First-principles data

* hexagonal Hf-Ir-Sn compound HfIrSn [P-62m]: r2SCAN net magnetic moment 0.00 μB/formula unit
* orthorhombic MnSnSb2O8 [Cmmm]: r2SCAN (remark: not the ground state) total magnetic moment per formula unit 4.92 μB
* tetragonal thorium silicide (Th3Si2) [P4/mbm]: PBEsol total spin moment per formula unit 0.00 μB
* trigonal hafnium niobium sulfide (Hf2Nb2S5) [P3m1]: r2SCAN+rVV10 net magnetic moment 0.00 μB per formula unit